Calculations on diffusion of the N_O-V_O complex in bixbyite In₂O₃ (+1 charge state) with RPA+ on HSE06's orbitals (remark: this method missed its lab check) yield a migration barrier (in all three dimensions) of 1.67 eV. With r2SCAN on a learned potential's paths, we obtain for Cu migration by the vacancy mechanism in Cu2SiS3 (Cmc21) (charge: 1, path: the easiest) a migration barrier of 0.66 eV. With RPA+ on r2SCAN's orbitals, we obtain for migration of the Fe interstitial in 3C-SiC (+2 charge state) (remark: At the highest saddle the closed shell isn't the lowest electronic state; If the spin changes on the way, to 4 unpaired electrons, the barrier in r2SCAN could be as low as 2.76 eV; If the spin changes on the way, to 4 unpaired electrons, the barrier in HSE06 could be as low as 2.55 eV; If the spin changes on the way, to 2 unpaired electrons, the barrier in r2SCAN in the smaller cell could be as low as 2.86 eV; this method missed its lab check) a migration barrier (in all three dimensions) of 3.28 eV. With HSE06 hybrid DFT, we obtain for migration of the Cr interstitial in tetragonal SnO (+1 charge state, unpaired electrons: 3) (remark: If the spin changes on the way, to 5 unpaired electrons, the barrier in r2SCAN could be as low as 1.24 eV; If the spin changes on the way, to 5 unpaired electrons, the barrier in HSE06 could be as low as 1.06 eV) a migration barrier (within the (0 0 1) plane) of 1.79 eV. With r2SCAN+rVV10 on a learned potential's paths, we obtain for migration of the Se interstitial in ordered CdTe₀.₈₇₅Se₀.₁₂₅ (F4̄3m) (path: the easiest) a migration barrier of 0.42 eV. Calculations on Co migration by the interstitial mechanism in WS2 (bulk 2H, charge 0, unpaired electrons: 1) with CCSD(T) embedded in RPA+ (remark: The program warned of gap_may_close; It changes RPA+ by unusually much, and no larger region or basis confirmed that; The program warned of embedding_open_shell_cut, embedding_orbital_count_uncertain and gap_may_close; this method missed its lab check) yield a migration barrier (within the (0 0 1) plane) of 1.23 eV. Calculations on Cl migration by the interstitial mechanism in BAs (F-43m) (zinc-blende, charge -1) with HSE06 hybrid DFT yield a migration barrier (in all three dimensions) of 1.72 eV. Calculations on migration of the Br interstitial in zinc-blende GaAs (+1 charge state) with HSE06 hybrid DFT yield a migration barrier (in all three dimensions) of 1.16 eV. With HSE06 on a learned potential's paths, we obtain for Cu vacancy (V_Cu) diffusion in anti-ReO3 Cu₃N (ion charge: 1, path: the easiest) a migration barrier of 0.69 eV. With r2SCAN on a learned potential's paths, we obtain for S migration by the vacancy mechanism in Rh7Bi4S4 (C2/m) (path: the easiest) a migration barrier of 2.80 eV. With HSE06 hybrid DFT, we obtain for migration of the Ru interstitial in zinc-blende AlAs (neutral, unpaired electrons: 2) a migration barrier (in all three dimensions) of 1.45 eV. Calculations on Tl migration by the interstitial mechanism in Tl3TaS4 (I-43m) (charge: 1, path: the easiest) with r2SCAN+rVV10 on a learned potential's paths yield a migration barrier of 0.05 eV. With HSE06 hybrid DFT, we obtain for Zr migration by the vacancy mechanism in GeO2 (P42/mnm) (rutile, on Ge's site, paired with a vacancy of Ge, charge -4) a migration barrier (along [1 1 0]) of 3.21 eV and a top of the highest hop in which the guest moves of 3.09 eV. Calculations on Ba vacancy (V_Ba) diffusion in Ba2 Ge4 Ir4 Mg1 (Cmcm) (path: the easiest) with r2SCAN on a learned potential's paths yield a migration barrier of 0.86 eV. With r2SCAN on a learned potential's paths, we obtain for Co vacancy (V_Co) diffusion in B6 Co20 Mn3 (Fm3̄m) (path: the easiest) a migration barrier of 1.95 eV. With r2SCAN meta-GGA, we obtain for migration of the Sn interstitial in wurtzite AlN (neutral) (remark: r2SCAN's barrier changed by +0.33 eV from the smaller supercell to the larger, so it may not be converged in the cell's size; this method missed its lab check) a migration barrier (within the (0 0 1) plane) of 1.25 eV. Calculations on diffusion of the Ni_Zn-V_Zn complex in wurtzite ZnO (-2 charge state, unpaired electrons: 2) with HSE06 hybrid DFT yield a migration barrier (within the (0 0 1) plane) of 1.05 eV and a top of the highest hop in which the guest moves of 0.83 eV. Calculations on migration of the Ar interstitial in ordered ferroelectric Hf₀.₅Zr₀.₅O₂ (neutral) with RPA+ on r2SCAN's orbitals (remark: r2SCAN's barrier changed by -0.35 eV from the smaller supercell to the larger, so it may not be converged in the cell's size; this method missed its lab check) yield a migration barrier (along [0 0 1]) of 1.53 eV. With r2SCAN on a learned potential's paths, we obtain for N vacancy (V_N) diffusion in Ti₂GaN MAX phase (path: the easiest) a migration barrier of 3.37 eV. Calculations on F vacancy (V_F) diffusion in orthorhombic YF₃ (+1 charge state) with RPA+ on r2SCAN's orbitals (remark: not checked against measurements) yield a migration barrier (one hop, over the shortest distance, 2.51 Å) of 0.13 eV. Calculations on migration of the N interstitial in zinc-blende CdTe (+1 charge state, unpaired electrons: 2) with HSE06 hybrid DFT (remark: this method missed its lab check) yield a migration barrier (in all three dimensions) of 0.91 eV. With RPA+ on HSE06's orbitals, we obtain for migration of the Ga interstitial in zinc-blende ZnS (+1 charge state) (remark: this method missed its lab check) a migration barrier (in all three dimensions) of 0.27 eV.